## rhombohedral Sr4RuO6 (R-3c)
DFT-r2SCAN results
Δa/a (%) per 1% ΔV/V: 0.38
per cent change in c-axis length for a unit-cell volume change of 1 per cent: 0.25

## Rb2NbPdS4 (Fddd)
r2SCAN+rVV10 results
density of states effective mass for electrons: 1.9 mₑ
conduction-band effective DOS at 300 K: 6.8e+19 per cm³
splitting between the lowest CB and the next like-spin CB: 1.55 eV
hole mass: 3.3 mₑ
hole density-of-states effective mass: 3.8 mₑ
effective density of states at the valence band edge at 300 K: 1.9e+20 per cm³

## orthorhombic Sr4RhNbO8 (Cmmm), hole transport
r2SCAN + spin-orbit coupling results
maximum PF/τ at 300 K: 9.5 ×10¹⁰ W/(m K² s)
maximum PF/τ at 600 K: 15 ×10¹⁰ W/(m K² s)
maximum PF/τ at 900 K: 17 ×10¹⁰ W/(m K² s)

## rhombohedral Sr3VBiO8 (R3m)
r2SCAN+D3(BJ)-ATM results
electron effective mass m*: 0.39 mₑ

## monoclinic HgCd2S3 (Cc), electrons as charge carriers
r2SCAN + spin-orbit coupling results
Seebeck coefficient (1e+18 cm⁻³ doping, 900 K): -368 uV/K
Seebeck coefficient (1e+19 cm⁻³ doping, 900 K): -190 uV/K
Seebeck coefficient (1e+20 cm⁻³ doping, 900 K): -70 uV/K

## LaYZn2As2O2 (P4mm), self-trapped electron
DFT-r2SCAN results
remark: no self-trapped carrier was found
self-trapping energy EST: 0.00 eV

## Zr4AgSi4 (C2/m)
DFT-r2SCAN results
elastic modulus c11: 299 GPa
elastic modulus c12: 85.8 GPa
elastic modulus c13: 63.0 GPa
elastic modulus c22: 236 GPa
elastic modulus c23: 102 GPa
elastic modulus c33: 267 GPa

## ThAu2 (P6/mmm)
DFT-r2SCAN results
remark: metallic, and in good metals electrons carry most of the heat
electronic thermal conductivity from the Wiedemann–Franz law at 300 K: 34 W/m-K
K/μ: 3.29
longitudinal elastic wave velocity (vl): 3.28 km s⁻¹
vt: 1.52 km s⁻¹
average elastic wave velocity vm: 1.72 km s⁻¹
Debye temperature: 180 K
lower limit of lattice thermal conductivity: 0.44 W/m-K